Calculated properties

crystal	space group	system	theory	remark	result
ScPtCuZn intermetallic	F-43m	-	DFT (r2SCAN)	-	nearest-neighbour Pt–Zn distance 2.71 Å; nearest-neighbour Sc–Cu distance 2.71 Å; nearest-neighbour Sc–Pt distance 2.71 Å
La4Ag2ZnAl intermetallic	R-3m	-	DFT (r2SCAN)	-	ħω_p (intraband, unscreened) 3.17 eV; position of the lowest plasmon resonance 4.84 eV; extent of the optically clear region above the plasmon energy 0.00 eV; Q_LSP (−ε′/ε″) at 633 nm 0.18; αs (opaque sample) 40 %; VLT (10 nm film) 26 %
sodium indium sulfide NaInS2	R-3m	temp. 300 K	DFT (r2SCAN)	-	cutoff frequency for 50% of the phonon heat transport in 100 nm grains 80 cm⁻¹; cutoff frequency for 90% of the phonon heat transport in 100 nm grains 202 cm⁻¹
Y2Ni3ZnSn4 intermetallic	P-4m2	-	DFT (r2SCAN)	-	Y 4d PDOS at EF (states/eV/Y atom) 0.50; Ni 3d PDOS at EF (states/eV/Ni atom) 0.38; Zn 3d PDOS at EF (states/eV/Zn atom) 0.010; Sn 5s PDOS at EF (states/eV/Sn atom) 0.025; Sn 5p PDOS at EF (states/eV/Sn atom) 0.25
nickel gallium germanide Ni7GaGe2	I4/mmm	-	DFT (r2SCAN)	-	resistivity × MFP, worst axis 18.5 ×10⁻¹⁶ Ω m²
Ti2VPd12 intermetallic	I4/m	-	DFT (r2SCAN)	-	E_f -0.4 eV/atom
BiCa4Te2Cl	I4/mmm	-	hybrid DFT (HSE06)	-	calculated electronic band gap 1.8 eV
Cu2SiO3	Imm2	missing oxygen atom, 4d (0, 0.13, 0.25), growth limit minimizing the defect's ΔHf	r2SCAN with HSE06 band edges	further charges may be stable; By its imaginary polar vibration the perfect crystal would distort at 0 K, and these numbers are for the undistorted form	E_f(q = 0, EF = E_VBM) 1.82 eV
Sc3Zn2Al intermetallic	P4/mmm	-	DFT (r2SCAN)	-	elastic constant C11 114 GPa; elastic constant C12 62.8 GPa; elastic constant C13 70.5 GPa; elastic constant C33 105 GPa; elastic constant C44 83.8 GPa; elastic constant C66 81.7 GPa
thallium tin antimonide TlSn2Sb	I-42d	-	DFT (r2SCAN)	-	K0 35 GPa
ScTi2Ir9 intermetallic	P4/mmm	silver atom occupying an iridium lattice site (site 1 of 4), x_Ag = 5.56%	DFT (r2SCAN)	-	D(E) averaged from about 0.4 eV below to about 0.4 eV above EF 0.776 states/eV per atom
SiB3	Imma	electrons	r2SCAN + SOC	-	S (900 K, doping 1e+18 cm⁻³) -660 uV/K; S (900 K, doping 1e+19 cm⁻³) -462 uV/K; S (900 K, doping 1e+20 cm⁻³) -267 uV/K; S (900 K, doping 1e+21 cm⁻³) -88 uV/K
rubidium lanthanum titanium sulfide Rb2La2TiS6	C2/m	-	r2SCAN+rVV10	-	E_f -1.9 eV/atom
Zn2MnBaGeAs	Cmcm	-	DFT (r2SCAN)	-	density 6.03 g/cc; energy relative to competing phases 52 meV/atom; E_coh 3.05 eV/atom; Fermi-level density of states 0.17 per eV per atom
barium gadolinium rhenium oxide Ba3GdRe2O9	P6_3/mmc	-	hybrid DFT (HSE06)	-	calculated electronic band gap 0.6 eV
A15 SnMo3	-	-	PET-OMAD-S (machine-learned potential)	-	E_f 0.0 eV/atom